LDA gives Pb5SSe3Te (R3m) a unit cell volume (hexagonal axes) of 823.6 Å³, a number of atoms in the cell of 30 and a volume per atom of 27.45 Å³. PBEsol gives rhombohedral NbW4 (R-3m) a unit cell volume (hexagonal axes) of 238.4 Å³ and a number of atoms in the cell of 15.